Mg16TaAl12 (I-43m) by r2SCAN meta-GGA → bare intraband plasma frequency ħω_p 3.26 eV, energy of the lowest plasmon mode 13.53 eV, plasmonic figure of merit −ε′/ε″ at 633 nm 0.84, solar absorptance at zero transmittance 22 %, T_lum (film thickness 10 nm) 11 %, mean imaginary part of the interband dielectric function from 800 to 2500 nm 86
BaBeSbH (P3m1) by r2SCAN meta-GGA → softest optical mode frequency at q = 0 (negative if unstable) 106.9 cm⁻¹, average high-frequency dielectric constant 8.941, long-wavelength index of refraction (isotropic average) 2.990, refractive index difference ne − no -0.301